At the r2SCAN level, AgGa2Zn5 (space group I4/mmm) shows a volume of the conventional unit cell (Z = 2) of 252.5 Å³.
At the PBEsol level, HfNi6V (space group P-6m2) shows a volume of the unit cell (Z = 1) of 92.80 Å³.